Computed values

compound & symmetry & case & functional & result \\
\hline
PrRe$_4$Si$_2$ & Cmmm & - & DFT (r2SCAN) & interband ε2 (3 eV) 19; interband ε2 (5 eV) 15 \\
Pb2Fe2OS2F2 & I4/mmm & at 2 GPa & DFT (PBEsol) & lowest optical phonon at the zone centre (negative if imaginary) 50.30 cm⁻¹ \\
SrMn$_2$AsP & I4mm & - & DFT (r2SCAN) & electrons per atom (filled shells, Mn 3d) 5.6; band centre from the valence band top (filled shells, Mn 3d) -3.12 eV; electrons per atom (filled shells, As 4s) 1.7; band centre from the valence band top (filled shells, As 4s) -11.12 eV; electrons per atom (filled shells, As 4p) 4.5; band centre from the valence band top (filled shells, As 4p) -2.98 eV \\
Mg11HgAs8 & I41 & - & r²SCAN+rVV10 & bulk modulus 54 GPa \\
MgMnF$_4$ & C2/c & - & r²SCAN+U & distance to the next valence band of its spin 0.03 eV \\
MnPt$_5$Sb & P4/mmm & - & DFT (PBEsol) & shear modulus (Hill average) 76.58 GPa; Young's modulus (Hill average) 204.4 GPa; elastic constant C11 282.5 GPa; elastic constant C12 170.3 GPa; elastic constant C13 167.6 GPa; elastic constant C33 279.9 GPa \\
Sr$_2$IrIn$_3$ & P6$_3$/mmc & - & DFT (r2SCAN) & shear modulus 38.0 GPa; Young's modulus 94.6 GPa; Poisson ratio 0.24; density 7.85 g/cm³; hydrostatic bulk modulus 60.5 GPa; universal anisotropy index 0.20 \\
AuIn$_4$S$_3$ & Pmmn & - & hybrid DFT (HSE06) & calculated band gap 0.00 eV \\